Cs3KAg2P2 (Pm) was studied in TPSS, where its formation energy equals -0.29 eV/atom.
ordered In0.2Ga0.2Al0.6N (R3m, rhombohedral) was studied in r2SCAN+rVV10, where its formation energy equals -1.09 eV/atom.
MoZnHg7Mg7Se8S8 (Pm, monoclinic) was studied in r2SCAN+rVV10, where its formation energy equals -0.78 eV/atom.
Within r2SCAN, Cu3PdLa2As4 (P-4m2, tetragonal) is found to have a formation energy of -0.82 eV/atom.
Within r2SCAN, PdNb3 (Cmmm, orthorhombic) is found to have a formation energy of -0.17 eV/atom.
Within r2SCAN, MoHf2Mg (P4/mmm, tetragonal) is found to have a formation energy of -0.01 eV/atom.
Within r2SCAN, a statistically disordered mixed crystal of Y0.75Gd0.25TaO4 (C2/c, monoclinic) is found to have a formation energy of -3.54 eV/atom.
PbIn3Ni4Zr2Hf2Li3 (Cm, monoclinic) was studied in HSE06, where its formation energy equals -0.44 eV/atom.
Within r2SCAN+D3(BJ)-ATM+SOC, Ti4Zr3As4 (Immm, orthorhombic) is found to have a formation energy of -1.05 eV/atom.
Within r2SCAN, LiInSe2O8 (C2/m, monoclinic) is found to have a formation energy of -1.18 eV/atom.
AlCoIrMn (P4/nmm, tetragonal) was studied in MS-B86bl (remark: doubtful: it includes the strain energy of another functional's geometry), where its formation energy equals -0.52 eV/atom.
Experimentally, MnTe2 (Pa-3) has a formation enthalpy of -125.6 kJ/mol. Within revPBE+D3, pyrite-type MnTe2 (remark: D3 may have made this false) is found to have a formation energy of -0.37 eV/atom.
Within r2SCAN+rVV10, C21H16NOP (P-1, triclinic) is found to have a formation energy of -0.04 eV/atom.
A statistically disordered mixed crystal of ZnSi0.125Sn0.875As2 (I-42d, tetragonal) was studied in r2SCAN+rVV10, where its formation energy equals -0.24 eV/atom.
ReMo11Al8N24 (C2, monoclinic) was studied in r2SCAN, where its formation energy equals -0.91 eV/atom.
Pt2Mo (P6/mmm, hexagonal) was studied in PBEsol, where its formation energy equals -0.23 eV/atom.
PdPt2Ca3Sr (R3m, rhombohedral) (ordering with R3m symmetry, 25% of pairs unlike) was studied in r2SCAN, where its formation energy equals -0.80 eV/atom.
Within LAK, ordered Mg0.5Cd0.5Zr3 (Cmmm, orthorhombic) (remark: doubtful: it includes the strain energy of another functional's geometry) is found to have a formation energy of 0.04 eV/atom.
Within MACE-MPA-0 (machine-learned potential), AgCu2AsSe4 (I-42m) is found to have a formation energy of -0.14 eV/atom.
Within PET-OMat-S (machine-learned potential), NiPtHf2Si2 (R3m, rhombohedral) is found to have a formation energy of -0.89 eV/atom.
Within SOGGA, CuAuCs2TeSe (Cm, monoclinic) (m/n superlattice, m = 1, n = 1) (remark: doubtful: it includes the strain energy of another functional's geometry) is found to have a formation energy of -0.59 eV/atom.
Within r2SCAN, CrSr6N5 (P6_3/mcm, hexagonal) is found to have a formation energy of -0.81 eV/atom.
ThCu2K2S4 (C2/m, monoclinic) was studied in r2SCAN, where its formation energy equals -1.43 eV/atom.
Within HSE06, PtZn2Ge (P63/mmc) is found to have a formation energy of -0.36 eV/atom.